DFT results

crystal & space group & system & functional & remark & result \\
\hline
InGaZnO4 & P2/m & Zn on Ga's site next to a vacancy of Ga, an ordered alloy & PBE0 & v_Ga(-2) can rearrange into a lower defect; v_Ga can rearrange into a lower defect & binding energy (positive if they attract) (Zn_Ga(-1) + v_Ga(-2) → Zn_Ga–v_Ga(-3)) -0.45 eV \\
HfZrO4 & Pc & Al on Hf's site next to Y on Zr's site, an ordered alloy & hybrid DFT (HSE06) & - & binding energy (positive if they attract) (Al_Hf(-1) + Y_Zr(-1) → Al_Hf–Y_Zr(-2)) -0.02 eV \\
monoclinic ZrO$_{2}$ & P2$_{1}$/c & defect pair of the H interstitial and the H interstitial & DFT (r2SCAN) & - & binding energy (positive if they attract) (H_i(+1) + H_i(+1) → H_i–H_i(+2)) -0.12 eV; binding energy (positive if they attract) (H_i(-1) + H_i(+1) → H_i–H_i(0)) 0.92 eV; binding energy (positive if they attract) (H_i(-1) + H_i(-1) → H_i–H_i(-2)) -0.07 eV \\
alpha-quartz SiO$_{2}$ & P3$_{2}$21 & defect pair of the Li interstitial and the Si vacancy & PBE0 & the host may rearrange around v_Si–Li_i(+1) & binding energy (positive if they attract) (v_Si(0) + Li_i(+1) → v_Si–Li_i(+1)) -0.08 eV \\
monoclinic HfO$_{2}$ & P2$_{1}$/c & defect pair of Sr on the Hf site and La on the Hf site & hybrid DFT (HSE06) & the host may rearrange around La_Hf–Sr_Hf(0); the host may rearrange around Sr_Hf(0) & binding energy (positive if they attract) (between neutral defects) 0.72 eV \\
4H-SiC & - & defect pair of the N interstitial and As on the Si site & hybrid DFT (HSE06) & N_i can rearrange into a lower defect & binding energy (positive if they attract) (Fermi level at the valence band's top) -0.71 eV; binding energy (positive if they attract) (Fermi level at mid-gap) 0.12 eV; binding energy (positive if they attract) (Fermi level at the conduction band's bottom) 0.52 eV; binding energy (positive if they attract) (between neutral defects) 1.61 eV \\
α-Al$_{2}$O$_{3}$ & - & defect pair of the Al vacancy and Zn on the Al site & hybrid DFT (HSE06) & Zn_Al–v_Al(+2) can rearrange into a lower defect; Zn_Al–v_Al can rearrange into a lower defect; v_Al(+3) can rearrange into a lower defect; the host may rearrange around v_Al(+3); v_Al can rearrange into a lower defect & binding energy (positive if they attract) (Fermi level at the valence band's top) -0.49 eV \\
beta-Ga$_{2}$O$_{3}$ & C2/m & defect pair of S on the O site and Fe on the Ga site & DFT (r2SCAN) & Fe_Ga–S_O(+5) may not be converged; the host may rearrange around Fe_Ga–S_O(+5); S_O(+4) may not be converged; the host may rearrange around S_O(+4) & binding energy (positive if they attract) (Fe_Ga(+1) + S_O(+4) → Fe_Ga–S_O(+5)) -0.71 eV \\
α-GaN & - & defect pair of F on the N site and Ca on the Ga site & hybrid DFT (HSE06) & - & binding energy (positive if they attract) (Ca_Ga(-1) + F_N(+2) → Ca_Ga–F_N(+1)) 1.91 eV; binding energy (positive if they attract) (Ca_Ga(-1) + F_N(0) → Ca_Ga–F_N(-1)) 1.05 eV \\
bixbyite In$_{2}$O$_{3}$ & Ia$\bar{3}$ & defect pair of the H interstitial and Hf on the In site & PBE0 & - & binding energy (positive if they attract) (Hf_In(+1) + H_i(+1) → Hf_In–H_i(+2)) -0.33 eV \\
rhombohedral LaAlO$_{3}$ & - & defect pair of the Al vacancy and N on the O site & PBE0 & the host may rearrange around N_O–v_Al(+4); the host may rearrange around v_Al(+1) & binding energy (positive if they attract) (N_O(+3) + v_Al(+1) → N_O–v_Al(+4)) 7.21 eV \\
zinc-blende InP & - & defect pair of Zn on the In site and Be on the In site & hybrid DFT (HSE06) & the host may rearrange around Be_In–Zn_In(0) & binding energy (positive if they attract) (Fermi level at the valence band's top) 0.46 eV; binding energy (positive if they attract) (between neutral defects) 0.46 eV \\
diamond cubic Si & Fd$\bar{3}$m & defect pair of the O interstitial and In on a lattice site & hybrid DFT (HSE06) & - & binding energy (positive if they attract) (In_Si(0) + O_i(0) + h⁺ → In_Si–O_i(+1)) 0.14 eV; binding energy (positive if they attract) (In_Si(0) + O_i(0) → In_Si–O_i(0)) 0.03 eV; binding energy (positive if they attract) (In_Si(-1) + O_i(0) → In_Si–O_i(-1)) -0.19 eV \\
zinc-blende GaAs & F-43m & In on Ga's site next to Zn on Ga's site & hybrid DFT (HSE06) & - & binding energy (positive if they attract) (Fermi level at the valence band's top) 0.00 eV; binding energy (positive if they attract) (Fermi level at mid-gap) 0.00 eV; binding energy (positive if they attract) (Fermi level at the conduction band's bottom) 0.00 eV; binding energy (positive if they attract) (between neutral defects) 0.00 eV \\
wurtzite ZnO & - & defect pair of the H interstitial and the H interstitial & hybrid DFT (HSE06) & - & binding energy (positive if they attract) (H_i(+1) + H_i(+1) → H_i–H_i(+2)) -0.29 eV; binding energy (positive if they attract) (H_i(+1) + H_i(+1) + 2 e⁻ → H_i–H_i(0)) 0.05 eV \\